First-principles data

formula, space group, functional, unit-cell volume (6 atoms) [Å³]
NdRuSi, P4/nmm, r²SCAN+rVV10, 122.0